crystal & symmetry & case & method & result \\
\hline
Ba2CuZn3Ge4 & P-4m2 & - & r2SCAN & wavelength of the dip in reflectivity 670 nm; dip reflectivity R_dip 44 % \\
AlO6TaV & P4_2nm & - & r²SCAN+U & magnetic moment 0.0 Bohr magnetons per atom \\
zinc-blende GeSi & - & Si on the Ge site, growth conditions most conducive to defect formation & r²SCAN with HSE06 band edges & E_form at the VBM (q = 0) -0.01 eV \\
Ga2HfMo & Pnma & - & r2SCAN & average Bader volume of Hf 14.6 Å3; average Bader volume of Mo 18.4 Å3; average Bader volume of Ga 16.8 Å3 \\